Simulation summary

r²SCAN, harmonic run on Ag2GaTe2I (I-4m2), element: Ag finished: upper edge divided by lower edge of the lowest-frequency gap in the r2SCAN phonon spectrum (set to 1 without a gap) = 1.09, zero-point vibrational energy (ZPVE) from the r2SCAN meta-GGA = 18.5 meV/atom, r2SCAN phonon entropy Sph(298 K) = 295.8 J/(mol K), silver phonon band centre ωav (r2SCAN) = 73 cm^-1, r²SCAN average force constant of silver = 46 N/m